AgInSnSe<sub>4</sub> [I-4] by r2SCAN+rVV10 => 298 K rms displacement ⟨u_c²⟩^(1/2) of selenium atoms 0.127 Å, rms vibrational amplitude of selenium in a direction perpendicular to c at 298 K 0.125 Å
Co<sub>3</sub>Ag<sub>2</sub>Sn [C2/m] by DFT-r2SCAN => lowest Γ-point phonon frequency excluding acoustic modes (imaginary reported as negative) 75.70 cm^-1
MnCr<sub>2</sub>Se<sub>6</sub> [C2/m] by r2SCAN+rVV10 => magnitude of e²qQ/h at the Cr site 1.95 MHz, highest zero-field quadrupole resonance frequency of the Cr nuclei 0.989 MHz
Ba3IrO6 [Fm-3m] by r2SCAN-L => total magnetic moment per atom 0.30 μB/atom